Simulation summary

- CoPdSe$_{3}$ (P$\bar{1}$): r2SCAN meta-GGA energy above the ground-state hull 111 meV atom⁻¹, cohesion energy 3.53 eV/atom, D(E$_{F}$) 0.48 per eV per atom, band-structure Sommerfeld coefficient γ$_{band}$ 5.65 mJ/(mol K²), density 6.96 g/cm^3